Simulation summary

We ran DFT-r2SCAN on trigonal Li5Bi in #164 and found that its total spin moment is 0.00 μB per formula unit.